Computed values

With r²SCAN, we obtain for Ca<sub>2</sub>Ir<sub>5</sub>B<sub>4</sub> (Fmmm) a conventional cell volume (44 atoms) of 608.5 Å³.

With r²SCAN, we obtain for Cs<sub>2</sub>BiCl<sub>5</sub> (C2/m) a conventional cell volume (32 atoms) of 1136 Å³.

With r²SCAN+rVV10, we obtain for CuHgTeBr (Pmma) a unit-cell volume (Z = 4) of 456.5 Å³.

With HSE06, we obtain for Sr<sub>3</sub>MoN<sub>4</sub> (C2/c) a cell volume V (Z = 12) of 1796 Å³.

With PBEsol, we obtain for CaPb<sub>2</sub>S<sub>3</sub> (P-3m1) a volume of the conventional unit cell (Z = 1) of 148.5 Å³.

With PET-OMAD-S (machine-learned potential), we obtain for W2Fe6SiGe3 (I4mm) a cell volume (24 atoms) of 280.3 Å³ and a volume per atom of 11.68 Å³.

Calculations on AlIn<sub>3</sub>Ge<sub>4</sub>O<sub>14</sub> (R-3m) with PBEsol yield a unit-cell volume (hexagonal axes) of 676.6 Å³ and a number of atoms in the cell of 66.

With MACE-MPA-0 (machine-learned potential), we obtain for Ti<sub>4</sub>NiAl (I422) a cell volume V of 189.6 Å³ and a number of atoms in the cell of 12.